Calculated properties

[PBEsol+DMFT] Nb4Al in Fmmm: electronic heat capacity coefficient = 12.500 mJ/(mol K²)